Computed values

Ge1 O4 W1 (space group P-42₁m); r²SCAN; cell volume V (12 atoms): 123.7 Å³; volume per atom: 10.31 Å³
Ba2SnTiO6 (space group P4/mmm); SevenNet-l3i5 (machine-learned potential); cell volume V (Z = 1): 138.9 Å³
Ag1 Au2 Sr1 Zn2 (space group P-3m1); PBEsol+D3; cell volume V (Z = 1): 116.5 Å³; volume per atom: 19.41 Å³
Lu1 P2 Ti2 Zr1 (space group I4mm); GGA-PBEsol; cell volume V (Z = 2): 198.5 Å³
Nb4Mn4Ru4Al3Ga (space group P-43m); GGA-PBEsol; cell volume V: 219.9 Å³; number of formula units Z: 1; volume per atom: 13.75 Å³
As4 B2 Ga3 N1 (space group R3m); HISS; cell volume V (hexagonal axes, Z = 3): 489.7 Å³; volume per atom: 16.32 Å³
Ta1 Ti1 W2 (space group Pmmm); EAM (force field); cell volume V: 66.90 Å³; number of formula units Z: 1
Cl2 H2 Sr1 (space group C2/m); r2SCAN+rVV10; cell volume V (10 atoms): 234.3 Å³
LiBiS2 (space group P3m1); GGA-PBE; cell volume V: 95.56 Å³; number of formula units Z: 1
Ag1 Zr5 (space group P4/mmm); MEAM (force field); cell volume V: 133.6 Å³; number of atoms in the cell: 6
Ge1 O4 Si1 (space group Pc); GGA-PBEsol; cell volume V: 179.8 Å³; number of formula units Z: 2; volume per atom: 14.99 Å³
bcc iron; WC; cell volume V: 21.84 Å³; number of atoms in the cell: 2
double perovskite LiLa₂TaO₆; HSE; cell volume V (Z = 2): 259.1 Å³
O4 S1 Zn5 (space group P6₃/mmc); r²SCAN; cell volume V: 218.6 Å³; number of formula units Z: 2
TaFe2 (space group P63/mmc); r2SCAN+rVV10; cell volume V: 160.3 Å³; number of atoms in the cell: 12
NaIO3 (space group Pmn21); MACE-MPA-0 (machine-learned potential) (remark: doubtful: it relaxed to a cell whose proportions differ from the given one's by over 8%); cell volume V: 197.0 Å³; number of atoms in the cell: 10